* Y3GeO5(OH)3 (space group P21/m): r²SCAN formation energy per atom -2.7 eV atom⁻¹
* Ga₂Mo₂Y (space group I4/mmm): r²SCAN avg. Im ε_inter for λ from 800 to 2500 nm 23
* PdFr₂F₆ (space group Fm-3m): r²SCAN direction-averaged hole mass m_h (harmonic mean) 3.599 m_e, median photon energy hν for optical transitions 11.16 eV
* Rh₃Sc₂Si (space group P6₃/mmc): r²SCAN volume per atom 16 Å3/atom
* NaTl2AcBr6 (space group P21/c): r²SCAN+rVV10 nearest-neighbour bond length d(Na–Br) 2.91 Å, nearest-neighbour bond length d(Ac–Br) 3.02 Å, nearest-neighbour bond length d(Tl–Br) 3.24 Å
* Rh3Zn7 (space group C2/m): r²SCAN average Bader charge of Rh -0.64 e, average Bader charge of Zn 0.27 e
* BaAg2S2 (space group P-3m1): r²SCAN+rVV10 formation energy per atom -1.1 eV atom⁻¹
* SnCuMg (space group F-43m): Eliashberg theory (on r²SCAN's linear response, with PBEsol's spin-orbit correction) electronic heat capacity coefficient calculated with r2SCAN, after any correction for spin-orbit interaction 2.97 mJ/(mol K²), anisotropic Eliashberg Tc with the r2SCAN functional (incl. SOC correction, if any) 0.0 K, EPC constant λ (r2SCAN, SOC-corrected where applicable) 0.28, r2SCAN-based isotropic Migdal–Eliashberg critical temperature corrected for spin-orbit interaction where applicable 0.0 K, λ⟨ω²⟩ 97.9 meV², Allen-Dynes logarithmic average frequency ω_ln (r2SCAN, any SOC correction included) 15.6 meV
* FePS (space group P2₁/c): r²SCAN elastic tensor component C44 140 GPa, elastic tensor component C55 124 GPa, elastic tensor component C66 152 GPa, elastic tensor component C15 18.0 GPa, elastic tensor component C25 -16.2 GPa, elastic tensor component C35 -35.0 GPa
* CaLaFeO4 (space group I4mm): r²SCAN+U (remark: has imaginary modes; without LO-TO splitting) top zone-centre optical mode 670 cm^-1
* Ni8Ge2As (space group Immm): r²SCAN ρλ figure of merit along the worst transport axis 21.0 ×10⁻¹⁶ Ω m²
* CrLiCs₂H₆ (space group P-3m1): r²SCAN electric field gradient V_zz at Cs 6.11 ×10²¹ V/m², quadrupole asymmetry parameter for cesium 0.00, magnitude of the Cs quadrupole coupling constant 0.507 MHz, highest Cs NQR frequency 0.109 MHz, electric field gradient V_zz at Li -0.148 ×10²¹ V/m², quadrupole asymmetry parameter for lithium 0.00
* CoCN₂ (space group P6₃/mmc): r²SCAN net magnetization 0.0 Bohr magnetons per atom
* ZnHg₂Be₃S₆ (space group P3m1): PET-OMat-S (machine-learned potential) lowest zone-center optical phonon frequency (negative if imaginary) 24.56 cm^-1
* ZrSiO₄ (space group I4₁/amd): r²SCAN0 theoretical direct gap E_g^dir 8.03 eV, D_calc 4.71 g/cm³, energy relative to competing phases -43 meV atom⁻¹; vs expt.: density 4.7 g/cm³ (α)
* Cu₂LuLaO₂Se₂ (space group P4mm), neutral V_O defect, relative to the pure elements, supercell of 32 atoms: HSE (remark: doubtful: it includes the strain energy of another functional's geometry) formation energy E_f 6.3 eV